DFT results

| Crystal | Symmetry | Functional | Result |
|---|---|---|---|
| (O2)BiF6 | P-1 | r2SCAN+rVV10 | elastic constant (C45) 1.6 GPa; elastic constant (C46) -0.6 GPa; elastic constant (C56) -5.5 GPa |
| TaNbPd2B2 | Amm2 | r2SCAN meta-GGA | elastic constant (C11) 385 GPa; elastic constant (C12) 218 GPa; elastic constant (C13) 178 GPa; elastic constant (C22) 342 GPa; elastic constant (C23) 201 GPa; elastic constant (C33) 330 GPa |
| CuCrP2S6 | P21/c | r2SCAN+rVV10 | elastic constant (C11) 135 GPa; elastic constant (C12) 38.9 GPa; elastic constant (C13) 8.5 GPa; elastic constant (C22) 133 GPa; elastic constant (C23) 9.5 GPa; elastic constant (C33) 37.4 GPa |
| Ga₂Sr₃As₄ | C2/c | r2SCAN+rVV10 | elastic constant (C11) 92.7 GPa; elastic constant (C12) 23.1 GPa; elastic constant (C13) 32.9 GPa; elastic constant (C22) 116 GPa; elastic constant (C23) 25.9 GPa; elastic constant (C33) 78.3 GPa |